Computed values

Within r2SCAN meta-GGA, AlPt₄Sc₂Si₃ [P4̄m2] is found to have a density of states at the Fermi level of 0.50 per eV per atom.
A vacant P site in ordered Mg₀.₅Hg₀.₅SiP₂ [I4̄] was studied in HSE06 hybrid DFT (remark: further charges may be stable), where its transition level ε(+/3+) measured from the VBM equals 0.39 eV, its transition level ε(+/3+) measured down from the CBM equals 1.80 eV, its transition level ε(0/+) measured from the VBM equals 0.96 eV, its donor ionization energy (0/+) equals 1.24 eV, its acceptor ionization energy (-/0) equals 0.97 eV and its transition level ε(-/0) measured down from the CBM equals 1.23 eV.